r2SCAN+rVV10 gives the rubidium sodium thallium iodide RbNa2Tl3I6 (No. 12) an E_hull of 30 meV atom⁻¹, a cohesion energy of 2.68 eV/atom, a theoretical density of 5.19 g/cc and a heat of formation with spin-orbit effects included of -1.058 eV/atom.

r²SCAN predicts that afwillite (Ca3Si2O6(OH)2·2H2O) has an E_hull of 0.0 meV atom⁻¹, a cohesion energy of 5.11 eV/atom and a theoretical density of 2.67 g/cc. In the lab, Ca3Si2O6(OH)2·2H2O (Cc) shows a density of 2.62 g/cm³ (afwillite).

r²SCAN gives the yttrium silver oxide YAgO2 (No. 166) an E_hull of 0.0 meV atom⁻¹, a cohesion energy of 5.65 eV/atom and a theoretical density of 5.76 g/cc.

r²SCAN gives the sodium lithium palladium oxide Na2Li2PdO4 (No. 12) an E_hull of 61 meV atom⁻¹, a cohesion energy of 3.74 eV/atom and a theoretical density of 4.06 g/cc.